formula  symmetry  functional  remark  result
PdP2S6  Pmna, no. 53  r2SCANh  -  conventional cell volume 408.3 Å³; number of atoms in the cell 18
ZrFeSi  P4/nmm, no. 129  MACE-MPA-0 (machine-learned potential)  doubtful: it relaxed to a cell whose proportions differ from the given one's by over 8%  unit cell volume (6 atoms) 90.64 Å³
MoSiC2  R3m, no. 160  r2SCAN  -  cell volume (hexagonal axes, Z = 3) 139.3 Å³; volume per atom 11.61 Å³
HfNiBi  F-43m  LDA  -  volume of the conventional unit cell 229.1 Å³; number of formula units Z 4